ordered RbAg$_{3}$Sn$_{0.5}$Ge$_{0.5}$ (space group R3m, No. 160) / DFT (r2SCAN) / enthalpy of formation 0.0 eV/atom
ordered Rb$_{2}$Sn$_{0.5}$Si$_{0.5}$Se$_{3}$ (space group P1, No. 1) / r2SCAN+rVV10 / enthalpy of formation -1.1 eV/atom
MgCdS2 (space group P3m1) / DFT (r2SCAN) / enthalpy of formation -1.2 eV/atom
TlCl (space group Cmcm) / r2SCAN+rVV10 / enthalpy of formation -1.2 eV/atom; vs observed: TlCl (Pm-3m): formation enthalpy -48.6 kcal/mol, or -1.05 eV/atom (298 K)
CuZnPdF6 (space group P-31c) / DFT (r2SCAN) / enthalpy of formation -1.9 eV/atom
ordered Mg$_{0.5}$Zn$_{0.5}$O (space group Pna2$_{1}$, No. 33) / DFT (r2SCAN) / enthalpy of formation -2.3 eV/atom
LaNiAu (space group C2/m, No. 12) / DFT (r2SCAN) / enthalpy of formation -0.6 eV/atom
BiCoGeO$_{5}$ (space group Pbam, No. 55) / r2SCAN+U+rVV10 / enthalpy of formation -1.5 eV/atom
CdSi(As$_{1-x}$P$_{x}$)$_{2}$ (x = 0.375) (space group I$\bar{4}$2d, No. 122), statistically disordered mixed crystal / DFT (r2SCAN) / enthalpy of formation -0.2 eV/atom
Ca$_{2}$RhSi (space group Amm2, No. 38) / LDA+SOC (remark: doubtful: it includes the strain energy of another functional's geometry) / enthalpy of formation -0.6 eV/atom
LaScN2 (space group P3m1) / PET-OMat-S (machine-learned potential) / enthalpy of formation -1.5 eV/atom
Y$_{2}$Fe$_{3}$Al$_{14}$ (space group P6$_{3}$/mmc, No. 194) / DFT (r2SCAN) / enthalpy of formation -0.3 eV/atom
ZnPdHf2Ge2 (space group #26) / DFT (r2SCAN) / enthalpy of formation -0.6 eV/atom
MgV$_{3}$O$_{8}$ (space group C2/c, No. 15) / r2SCAN+U / enthalpy of formation -2.5 eV/atom
ZrRu$_{4}$Zn$_{2}$Ge (space group P4/mmm, No. 123) / DFT (r2SCAN) / enthalpy of formation -0.3 eV/atom
TaW$_{5}$Ti (space group Fmm2, No. 42) / DFT (r2SCAN) / enthalpy of formation 0.0 eV/atom